According to DFT (PBEsol), rhombohedral MgAlInHfO6 (R3) has a unit-cell volume (hexagonal axes, 30 atoms) of 329.5 Å³ and a volume per atom of 10.98 Å³.
According to DFT (r2SCAN), rhombohedral CaHfAs2 (R-3m) has a unit-cell volume (hexagonal axes, Z = 3) of 273.0 Å³.
According to rigid-ion Morse (force field), alpha-quartz silicon(IV) oxide (P3_221) has a unit-cell volume of 114.1 Å³ and a number of atoms in the cell of 9.
At the DFT (LDA) level, Cd5S3Te2 (I-4m2) shows a unit-cell volume of 552.4 Å³ and a number of atoms in the cell of 20.
According to DFT (r2SCAN), monoclinic BaReO3Cl3 (P2_1) has a unit-cell volume of 362.2 Å³ and a number of formula units Z of 2.
According to r²SCAN+rVV10, orthorhombic SrMgSnS4 (Ama2) has a unit-cell volume (28 atoms) of 707.0 Å³ and a volume per atom of 25.25 Å³.
At the DFT (LDA) level, tetragonal TaZrWMo (P4mm) shows a unit-cell volume (Z = 1) of 67.14 Å³.
According to PET-OMat-S (machine-learned potential), AuFeTe2 (P-3m1) has a unit-cell volume (4 atoms) of 84.87 Å³ and a volume per atom of 21.22 Å³.